First-principles data

ZnHg3Te4 [P-43m]; PBEsol+D3(BJ) (remark: doubtful: it includes the strain energy of another functional's geometry); mixing energy relative to ZnTe and HgTe in the F-43m structure: 8.251 meV atom⁻¹